DFT results

hexagonal Ce-Ni compound Ce7Ni3 [P63mc] by LDA (remark: it relaxed far from the starting structure) -> M_tot 0.00 μB per formula unit
rhombohedral Cd2TeSe [R3m] by HSE06+D3 -> total magnetic moment per formula unit 0.00 μB
tetragonal V-Pd-Cu compound VPd2Cu [I4/mmm] by WC -> total spin moment 0.00 μB per formula unit
hexagonal Li5MnN2 (lithium manganese nitride) [P6/mmm] by r²SCAN (remark: the magnetic order is undecided) -> total spin moment 0.00 μB per formula unit
orthorhombic ZnHf2O5 (zinc hafnium oxide) [Cmcm] by r²SCAN -> magnetic moment per formula unit 0.00 μB
orthorhombic PdGa2Se4 (palladium gallium selenide) [Pnnm] by r2SCAN+rVV10 -> net magnetic moment 0.00 μB per formula unit
trigonal BaOsFeO6 (barium osmium iron oxide) [P-31m] by r²SCAN (remark: another spin order may be lower) -> total magnetic moment 2.74 μB per formula unit
tetragonal ErNi2B2C [I4/mmm] by PBEsol (remark: another spin order may be lower) -> total magnetic moment 2.51 μB per formula unit
rhombohedral Eu2InN (europium indium nitride) [R-3m] by r²SCAN -> magnetic moment per formula unit 14.13 μB
orthorhombic Cs2HfS3 (cesium hafnium sulfide) [Cmcm] by r2SCANh -> magnetic moment 0.00 μB/formula unit
monoclinic Li2MnTeO6 [C2] by r²SCAN (remark: another spin order may be lower) -> magnetic moment 3.0 μB/formula unit
rhombohedral Au-Zn-Sn compound Au6Zn8Sn [R-3] by r²SCAN -> net magnetic moment 0.00 μB/formula unit
orthorhombic MoNbCrN3 (molybdenum niobium chromium nitride) [Imm2] by optB88-vdW (remark: another spin order may be lower) -> magnetic moment per formula unit 2.70 μB
tetragonal Ba-Sr-Zn compound Ba3SrZn2 [P4/mmm] by r²SCAN -> total magnetic moment 0.7 μB/formula unit
Na4Li3Ag2Mg3Te8 [P3m1] by r²SCAN -> total magnetic moment 0.00 μB per formula unit
monoclinic LuGeF7 [P21/c] by r²SCAN -> magnetic moment 0.00 μB/formula unit
orthorhombic Sr-Pt-Sn compound SrPtSn [Pnma] by r²SCAN -> magnetic moment per formula unit 0.00 μB
Na3AlCr2O6 [Cm] by PBE -> net moment per formula unit 0.00 μB
cubic Pd7Sb (palladium antimonide) [Fm-3m] by r²SCAN -> total spin moment 0.00 μB per formula unit
LaSnP2 [P4/nmm] by PBE -> net moment 0.00 μB/formula unit
rhombohedral NaInTe2 (sodium indium telluride) [R-3m] by r2SCAN+rVV10 -> total magnetic moment 0.00 μB per formula unit
orthorhombic Fe5Al2Si (iron aluminum silicide) [Fmmm] by vdW-DF-cx -> total spin moment 0.00 μB per formula unit
tetragonal KGa2Ge2 (potassium gallium germanide) [I4/mmm] by r2SCAN+rVV10 -> total spin moment 0.00 μB/formula unit
juangodoyite (Na2CuC2O6) by PBE+U+D3(BJ) -> total magnetic moment 1.00 μB/formula unit
orthorhombic CaCePd2As2 (calcium cerium palladium arsenide) [Pmma] by PBEsol -> total spin moment 0.18 μB per formula unit
orthorhombic Pd3Te2 (palladium telluride) [Cmcm] by r2SCAN+rVV10 -> magnetic moment per formula unit 0.00 μB
tetragonal ScHf4MoTc2O [P4/mmm] by r²SCAN -> total magnetic moment per formula unit 0.00 μB
monoclinic Fe3O2F4 [C2] by r2SCAN+U -> net magnetic moment per f.u. 1.00 μB
tetragonal Cs2InCrI5Cl [I4mm] by LDA (remark: not the ground state) -> net moment 3.0 μB/formula unit
rhombohedral RbK2PuI6 (rubidium potassium plutonium iodide) [R3] by r2SCAN+U -> magnetic moment 5.0 μB per formula unit
cubic Sm-Ag-In compound SmAg6In [Fm-3m] by r²SCAN (remark: 4f moments left out) -> total spin moment 0.00 μB per formula unit
rhombohedral K3La3US8 (potassium lanthanum uranium sulfide) [R-3m] by r2SCAN+rVV10 -> M_tot 2.00 μB per formula unit